rhombohedral molybdenum disulfide by r²SCAN+rVV10 → interlayer slip barrier per unit area 1.78 meV/Å^2, sliding energy barrier (higher value if there are two interlayer gaps) 1.78 meV/Å^2
Be2ZrTe4 [R-3m] by r²SCAN+rVV10 → interlayer slip barrier per unit area 3.00 meV/Å^2
Pb2CdB2O6 [P-3, #147] by vdW-DF3-opt2 → interlayer slip barrier per unit area 3.49 meV/Å^2, sliding energy barrier (higher value if there are two interlayer gaps) 3.49 meV/Å^2
Nb2CSe2 [P-3m1] by r²SCAN+rVV10 → interlayer slip barrier per unit area 2.63 meV/Å^2